Calculated properties

crystal; symmetry; method; elastic constant (C46) [GPa]
VBO3; P21/m; r2SCAN+U; 0.4